Simulation summary

At the r2SCAN level, intermetallic Hf2VFeAl2 (space group Amm2) shows a magnitude of ms(V) with SOC of 1.08 μB and a net spin moment with SOC of 1.62 μB per formula unit. At the r2SCAN level, nickel germanide (Ni7Ge4) (space group P-6m2) shows a width of the hyperbolic region of 0.12 eV and a mean interband ε″ (800–2500 nm) of 27. According to r2SCAN, intermetallic CaY3Ir8 (space group R3m) has a compression modulus of 205 GPa. According to r2SCAN, the Ga2AsP(110)/TaGe2 interface has an interface energy E_int of 1.06 J/m2. According to HSE06, a configurationally random alloy of W(Te1−xSex)2 (x = 0.1165) (space group P63/mmc) has a calculated Eg of 1.28 eV. At the r2SCAN+rVV10 level, BrIRh2S2 (space group Cm) shows an energy above the ground-state hull of 65 meV/atom, an E_coh of 3.95 eV per atom, a density of 5.83 g/cm3 and a formation energy with SOC of -0.493 eV per atom. At the r2SCANh level, Cu4SSb4Se3Te4 (space group Pm) ((001) plane strained biaxially by -2%) shows a calculated Eg of 1.00 eV. At the r2SCAN level, La2Ce2H9 (space group I4/mmm) shows a Js of 0.16 T and a DOS spin polarization at EF of -3 %. At the r2SCAN+rVV10 level, La5Sn2NTe (space group P4/mmm) shows a net magnetization of 0.04 μ_B/atom. According to r2SCAN+rVV10, SrMg5Si2 (space group Immm) has a work of adhesion to a (0001) sapphire substrate from r2SCAN with rVV10 dispersion of 1.79 J/m2 and a r2SCAN+rVV10 adhesion-to-cohesion ratio on (0001) sapphire of 0.89. According to r2SCAN+rVV10, rubidium lead bismuth chloride (RbPb2BiCl8) (space group P2/m) has an energy above the ground-state hull of 77 meV/atom, an E_coh of 3.15 eV per atom, a density of 4.25 g/cm3 and a formation energy with SOC of -1.387 eV per atom. At the r2SCAN+SOC level, iron sulfarsenide (space group P21/c) (remark: The undoped crystal's own electrons and holes change the coefficient by 10 μV/K or more up to 10¹⁸ per cm³ at 600 K and up to 10²⁰ at 900 K, and the second set's often at heavier doping and lower temperature too. Those values, of which some even have their sign reversed, hang on the gap, and on giving electrons and holes the same relaxation time. r2SCAN usually makes a gap too narrow) shows an intrinsic carrier density at 600 K of 3.4e+17 cm⁻³ and an intrinsic carrier density at 900 K of 9.8e+18 cm⁻³.